DyCoIn₅ in P4/mmm
functional: r2SCAN
vibrational entropy (50 K): 42.0 J/(mol K)
vibrational entropy (100 K): 118.3 J/(mol K)
vibrational entropy (200 K): 224.0 J/(mol K)
vibrational entropy (298 K): 290.5 J/(mol K)
vibrational entropy (600 K): 410.2 J/(mol K)
vibrational entropy (1000 K): 499.1 J/(mol K)

ZrMnAs in P-62m
functional: r2SCAN
energy above hull: 26 meV/atom
cohesive energy: 4.79 eV/atom
states at Fermi level: 0.50 per eV per atom
unenhanced Sommerfeld coefficient: 3.57 mJ/(mol K²)
density: 7.32 g/cm³

BiCuSnS₄ in Imma
functional: r2SCAN
isochoric heat capacity (50 K): 54.6 J/(mol K)
isochoric heat capacity (100 K): 107.8 J/(mol K)
isochoric heat capacity (200 K): 150.5 J/(mol K)
isochoric heat capacity (298 K): 163.1 J/(mol K)
isochoric heat capacity (600 K): 171.5 J/(mol K)
isochoric heat capacity (1000 K): 173.6 J/(mol K)

LaRh2SbAs in P4/nmm
functional: r2SCAN
energy above hull: 0.0 meV/atom
cohesive energy: 5.08 eV/atom
states at Fermi level: 0.52 per eV per atom
unenhanced Sommerfeld coefficient: 6.20 mJ/(mol K²)
density: 8.87 g/cm³
formation energy with spin-orbit coupling: -1.035 eV/atom

a-BSiAlOx (B:Si:Al = 70:16:14)
functional: r2SCAN+rVV10
remark: a learned potential made the glass; the cells have voids
vibrational entropy at 300 K: 1.66 k_B per atom
zero-point energy: 120 meV/atom

CrTiTaO6 in P42nm
functional: r2SCAN+U
vibrational entropy (50 K): 9.0 J/(mol K)
vibrational entropy (100 K): 31.5 J/(mol K)
vibrational entropy (200 K): 92.7 J/(mol K)
vibrational entropy (298 K): 151.2 J/(mol K)
vibrational entropy (600 K): 282.6 J/(mol K)
vibrational entropy (1000 K): 391.5 J/(mol K)

Ca₂SbO₂Se₂ in C2/m
functional: r2SCAN
energy above hull: 131 meV/atom
cohesive energy: 4.41 eV/atom
states at Fermi level: 0.20 per eV per atom
unenhanced Sommerfeld coefficient: 3.29 mJ/(mol K²)
density: 4.63 g/cm³
formation energy with spin-orbit coupling: -1.911 eV/atom

AlB2-type CrB₂
functional: PBEsol+DMFT
electronic heat capacity coefficient γ: 12.837 mJ/(mol K²)
experimental value: Sommerfeld coefficient 13.59 mJ/(mol K²)

TaW₄MoN₆ in P3m1
functional: PBEsol+DMFT
electronic heat capacity coefficient γ: 19.27 mJ/(mol K²)

IrCo(1 0 0) in Pnma, slab thickness = 9.1 Å
functional: PBEsol+DMFT
electronic heat capacity coefficient γ: 17.078 mJ/(mol K²)

Mn₃FeO₈ in P6₃mc
functional: r2SCAN+U
isochoric heat capacity (50 K): 13 J/(mol K)
isochoric heat capacity (100 K): 54 J/(mol K)
isochoric heat capacity (200 K): 150 J/(mol K)
isochoric heat capacity (298 K): 210 J/(mol K)
isochoric heat capacity (600 K): 272 J/(mol K)
isochoric heat capacity (1000 K): 289 J/(mol K)

MgMnAu₆ in C2/m
functional: r2SCAN
energy above hull: 12 meV/atom
cohesive energy: 3.50 eV/atom
states at Fermi level: 0.30 per eV per atom
unenhanced Sommerfeld coefficient: 5.68 mJ/(mol K²)
density: 15.28 g/cm³
formation energy with spin-orbit coupling: -0.321 eV/atom

Co–Fe–B–P metallic glass (45 at.% Co, 29 at.% Fe, 9 at.% B and 17 at.% P)
functional: r2SCAN
remark: a learned potential made the glass
vibrational entropy at 300 K: 3.13 k_B per atom
zero-point energy: 45.8 meV/atom

BaPtTe in P63/mmc
functional: r2SCAN+rVV10
energy above hull: 122 meV/atom
cohesive energy: 4.90 eV/atom
states at Fermi level: 0.08 per eV per atom
unenhanced Sommerfeld coefficient: 0.57 mJ/(mol K²)
density: 8.89 g/cm³
formation energy with spin-orbit coupling: -1.244 eV/atom

Ba₄SrIr in C2/c
functional: r2SCAN
energy above hull: 34 meV/atom
cohesive energy: 3.00 eV/atom
states at Fermi level: 0.87 per eV per atom
unenhanced Sommerfeld coefficient: 12.24 mJ/(mol K²)
density: 4.32 g/cm³
formation energy with spin-orbit coupling: -0.134 eV/atom

Cs₄Mn₂PdF₁₂ in I4₁/amd
functional: r2SCAN+U
isochoric heat capacity (50 K): 156 J/(mol K)
isochoric heat capacity (100 K): 268 J/(mol K)
isochoric heat capacity (200 K): 372 J/(mol K)
isochoric heat capacity (298 K): 416 J/(mol K)
isochoric heat capacity (600 K): 458 J/(mol K)
isochoric heat capacity (1000 K): 467 J/(mol K)

CrO in Cccm
functional: r2SCAN+U
isochoric heat capacity (50 K): 5.4 J/(mol K)
isochoric heat capacity (100 K): 15.2 J/(mol K)
isochoric heat capacity (200 K): 30.0 J/(mol K)
isochoric heat capacity (298 K): 38.2 J/(mol K)
isochoric heat capacity (600 K): 46.4 J/(mol K)
isochoric heat capacity (1000 K): 48.6 J/(mol K)

Zr₃Ti₃Au₂ in Pmm2
functional: r2SCAN
energy above hull: 46 meV/atom
cohesive energy: 5.08 eV/atom
states at Fermi level: 0.89 per eV per atom
unenhanced Sommerfeld coefficient: 16.80 mJ/(mol K²)
density: 8.95 g/cm³
formation energy with spin-orbit coupling: -0.368 eV/atom

SmFeGa in P4/nmm, at the lattice parameters of SmFeSi
functional: PBEsol+DMFT
electronic heat capacity coefficient γ: 25.881 mJ/(mol K²)

V₆IrAu in Pm3̄
functional: PBEsol+DMFT
electronic heat capacity coefficient γ: 27.504 mJ/(mol K²)

Cr₂AlB in P6₃/mmc
functional: PBEsol+DMFT
electronic heat capacity coefficient γ: 14.280 mJ/(mol K²)

Cu₃Mo₂O₉ in Pnma
functional: harmonic phonons (r2SCAN+U, with PBEsol+U's Born charges)
ratio of the lowest phonon gap's upper edge to its lower (1 if there is no gap) by r2SCAN+U: 1.16
zero-point energy by r2SCAN+U: 67.9 meV per atom
vibrational entropy at 298 K by r2SCAN+U: 316 J/(mol K)
harmonic heat capacity at 298 K by r2SCAN+U: 265 J/(mol K)

TaNbSn₂S₄Se₄ in P1̄
functional: PBEsol+DMFT
electronic heat capacity coefficient γ: 13.72 mJ/(mol K²)

Pd₄Ag₃Al in I4/mmm
functional: PBEsol+DMFT
electronic heat capacity coefficient γ: 4.248 mJ/(mol K²)